DFT results

Y2Rh4Ga3Ge (P-4m2) by r²SCAN -> plasma frequency 3.89 eV, rms Fermi velocity 4.47 ×10⁵ m/s, resistivity times mean free path 16.0 ×10⁻¹⁶ Ω m², lowest plasma frequency 2.89 eV, highest plasma frequency 4.30 eV, resistivity times mean free path along best axis 13.0 ×10⁻¹⁶ Ω m²
CrPaSb₂O₈ (Cmmm, No. 65) by r²SCAN+U -> plasma frequency 1.12 eV, rms Fermi velocity 2.71 ×10⁵ m/s, resistivity times mean free path 129 ×10⁻¹⁶ Ω m², lowest plasma frequency 0.76 eV, highest plasma frequency 1.61 eV, resistivity times mean free path along best axis 65.8 ×10⁻¹⁶ Ω m²
Sc₄Ti₄SiGe₃ (I4mm, No. 107) by r²SCAN+SOC -> volume 18.4 Å³ per atom
K₃Ge(OH)S₃·H₂O (P-1, No. 2), potassium monovacancy (V_K), Wyckoff 2i, at 0.25 0.74 0.44 in direct coordinates by r²SCAN with HSE06 band edges (remark: further charges may be stable) -> zero phonon line (electron capture at charge 0) 3.14 eV, relaxation energy (electron capture at charge 0) 1.06 eV, mean phonon energy (electron capture at charge 0) 63 meV, classical barrier to nonradiative capture (electron capture at charge 0) 1.02 eV, emission peak if radiative (electron capture at charge 0) 2.08 eV, emission width at 300 K (electron capture at charge 0) 0.66 eV
P42/mnm ZnF2(100) on Fm-3m BaS(100), fit 2 by r²SCAN+rVV10 with HSE06 band edges -> valence offset (film less substrate) -3.41 eV, conduction offset (film less substrate) -0.318 eV
HfRhGa (P-62m) by r²SCAN -> elastic constant (C11) 260 GPa, elastic constant (C12) 135 GPa, elastic constant (C13) 157 GPa, elastic constant (C33) 151 GPa, elastic constant (C44) 81.8 GPa
VNiB (F-43m, No. 216) by r²SCAN (remark: the magnetic order is undecided) -> largest atomic moment 0.13 μB, magnetisation 0.07 T, size of the spin polarisation at Fermi level 76 %, lead of parallel spins over the best other order 0.0 meV per magnetic atom
La2Pd2O3N (Fmmm) by r²SCAN -> lowest optical phonon at the zone centre (negative if imaginary) -289.2 cm⁻¹
Y₆Ge₃SeS₂ (C2/m, No. 12) by r²SCAN -> unscreened plasma energy of free electrons 2.22 eV, least unscreened plasma energy over polarisations 1.98 eV, lowest plasmon 15.91 eV, sunlight absorbed by an opaque piece 61 %, daylight through a 10 nm film 44 %, width of hyperbolic range 0.00 eV
ZrS (P4/nmm), +1.6% biaxial strain in the (110) plane by GGA-PBEsol -> density of states within about 0.2 eV of the Fermi level 0.689 states/eV per atom, energy relative to the unstrained cell 9.109 meV/atom, mean in-plane stress, positive in tension 4.877 GPa
AgGa₂AsSe₂ (I-4m2, No. 119), positive charge carriers (holes) by r²SCAN + spin-orbit coupling (remark: The undoped crystal's own electrons and holes change the coefficient by 10 μV/K or more up to 10¹⁹ per cm³ at 600 K and up to 10¹⁹ at 900 K, and the second set's often at heavier doping and lower temperature too. Those values, of which some even have their sign reversed, hang on the gap, and on giving electrons and holes the same relaxation time. r2SCAN usually makes a gap too narrow. HSE06 gives these bands a gap of 0.84 eV) -> highest power factor over relaxation time (300 K) 9.8 ×10¹⁰ W/(m K² s), highest power factor over relaxation time (600 K) 33 ×10¹⁰ W/(m K² s), highest power factor over relaxation time (900 K) 53 ×10¹⁰ W/(m K² s)
TeP2O6F2 (P-3), +1% biaxial strain in the (0001) plane, other dimensions held by rVV10 -> lowest optical phonon at the zone centre (negative if imaginary) 58.99 cm⁻¹
CuPdSe (C2/m) by r²SCAN -> reflectance (450 nm) 39 %, reflectance (550 nm) 47 %, reflectance (633 nm) 47 %, reflectance (650 nm) 48 %
Ti₆Cu₄InPb₅ (Amm2, No. 38) by r²SCAN (remark: doubtful: the cell and its end members may not have kept one structure) -> energy of mixing from Ti3Cu2In3 and Ti3Cu2Pb3 in the P-62m structure 3.958 meV/atom
FePt₂Ga (I4/mmm, No. 139), (100) facet, t_film = 3.9 Å by SCAN+rVV10 -> magnetic moment 0.92 μB per atom
CsAuI₂Cl (I4/mmm, No. 139) by r²SCAN+rVV10 -> electrons per atom (filled shells, Cs 5p) 6.0, band centre from the valence band top (filled shells, Cs 5p) -7.70 eV, electrons per atom (filled shells, Au 5d) 9.4, band centre from the valence band top (filled shells, Au 5d) -3.61 eV, electrons per atom (filled shells, I 5p) 5.3, band centre from the valence band top (filled shells, I 5p) -1.94 eV
1L-SnS₂/TaSe₂ interface by r²SCAN+rVV10 -> unrelaxed work of separation 0.241 J/m², spacing 3.389 Å, work function of the contact 5.609 eV, change of vacuum level on adding the sheet -0.049 eV
KNaLi₂(SO₄)₂ (P2₁2₁2₁, No. 19) by r²SCAN -> quadrupole coupling size (Na) 1.99 MHz, highest NQR line (Na) 1.14 MHz
MgCd₃STe₃ (P3m1, No. 156) by r²SCAN -> electron effective mass 0.14 electron masses
MgAg2ZnGa2 (P21/m) by r²SCAN -> states at the Fermi level 0.24 per eV per atom
TiRhSn (F-43m, No. 216), (210) facet by r²SCAN -> surface energy 1.35 J/m²
Sb (0001)/AgTcO₄ (001) by r²SCAN+rVV10 -> shortest distance across 2.82 Å, interface dipole -1.31 eV
Y₁₀Sn₃Sb₃ (P-62m, No. 189) by r²SCAN -> unscreened plasma energy of free electrons 2.01 eV, least unscreened plasma energy over polarisations 1.94 eV, lowest plasmon 14.08 eV, sunlight absorbed by an opaque piece 54 %, daylight through a 10 nm film 34 %, width of hyperbolic range 0.00 eV
CaAgSbTe₃ (P2₁/m, No. 11), cobalt at the antimony position (Co_Sb), at the chemical potential limit most favorable to the defect by r²SCAN+rVV10 with HSE06 band edges (remark: further charges may be stable) -> formation energy with Fermi level at valence band top (charge -1) 1.49 eV, formation energy with Fermi level at valence band top (charge -2) 2.15 eV